Simulation summary

Calculations on a Se-for-S substitution in a sheet of NbS2H (1 of 18 replaced) with hybrid DFT (HSE06) (remark: doubtful) yield an EA of 4.00 eV. Calculations on the (11-20) surface of K2PbSnAs2 [P3m1] (6.3 Å film) with BLYP yield a surface EA of 2.63 eV. Calculations on an α-Mg2C3(001) slab (slab thickness = 3.7 Å) with SCAN yield a surface EA of 2.16 eV. Calculations on a C8H18Cu3N12O6S2(10-1) slab [No. 2] (top layer N, then CuHO, from the bulk band edges) with hybrid DFT (HSE06) yield a surface EA of 3.97 eV. With hybrid DFT (HSE06), we obtain for a SnGa2MgAs4(110) slab [No. 121] (top layer half a plane of Ga2As2, then MgSnAs2, from the bulk band edges) a surface EA of 3.90 eV. With hybrid DFT (HSE06), we obtain for a SrHN(001) slab [No. 63] (slab thickness = 13.6 Å) a surface EA of 1.07 eV. Calculations on a tetragonal InAgSe2(110) slab (slab thickness = 4.3 Å) with DFT (LDA) yield a surface EA of 4.31 eV. Calculations on a ZnCu2SiSe2S2(001) slab [No. 5] (top layer half a plane of Zn, then Se, from the bulk band edges) with hybrid DFT (HSE06) yield a surface EA of 3.68 eV. With hybrid DFT (HSE06), we obtain for an AgCsBr2(001) slab [No. 129] (slab thickness = 10.1 Å) a surface EA of 2.60 eV. Calculations on a SnZnCu2S4(110) slab [No. 121] (top layer ZnSnS2, then Cu2S2, from the bulk band edges) with hybrid DFT (HSE06) yield a surface EA of 4.52 eV. With HSE06+D3(BJ), we obtain for a 2D form of InSbO3 [No. 148] (2 layers thick) a surface EA of 1.89 eV. Calculations on a PdRb2F3Cl(110) slab [No. 38] (slab thickness = 5.3 Å) with DFT (PBEsol) yield a surface EA of 3.26 eV.